MoWN in P4̄2₁m, No. 113; PBEsol; G: 137 GPa; Young's modulus E: 363 GPa
Ag2AuAsS4 in I-4, holes; HSE06 + spin-orbit coupling; peak τ-scaled power factor σS²/τ at 300 K: 32 ×10¹⁰ W/(m K² s); peak τ-scaled power factor σS²/τ at 600 K: 60 ×10¹⁰ W/(m K² s); peak τ-scaled power factor σS²/τ at 900 K: 72 ×10¹⁰ W/(m K² s)